Computed values

Crystal; Symmetry; Functional; Result
Mg2Cd2Te3S; Cm; DFT (r2SCAN); "cell volume 502.8 Å³; number of atoms in the cell 16"
LiCd2GaTe4; I-4; r2SCAN+rVV10; unit cell volume (16 atoms) 508.2 Å³
WMoO6; Amm2; DFT (LDA); "unit cell volume 218.2 Å³; number of formula units Z 2"
Ba2Sb; Pnma; r2SCAN+rVV10; "cell volume (Z = 4) 498.5 Å³; volume per atom 41.54 Å³"
V4MnRu; P4/mmm; MACE-MPA-0 (machine-learned potential); "cell volume 78.23 Å³; number of atoms in the cell 6"
La2RuGa6; Fm-3m; DFT (r2SCAN); unit cell volume (36 atoms) 718.2 Å³
titanium dioxide-II; -; DFT (PBE); "conventional cell volume (Z = 4) 126.1 Å³; volume per atom 10.50 Å³"
CrSi2-type tantalum digermanide; -; DFT (PBEsol); cell volume V (Z = 3) 142.3 Å³
Rb2AgMoBr6; R-3m; r2SCAN+U+rVV10; "unit cell volume (hexagonal axes) 1888 Å³; number of atoms in the cell 60"
In2GaSb3; Imm2; DFT (PBE); "unit cell volume 411.0 Å³; number of atoms in the cell 12; volume per atom 34.25 Å³"
TmRh4B4; P4_2/nmc; DFT (r2SCAN); unit cell volume (18 atoms) 206.5 Å³
As2P2Te; P2_12_12_1; DFT (r2SCAN); "unit cell volume (20 atoms) 577.2 Å³; volume per atom 28.86 Å³"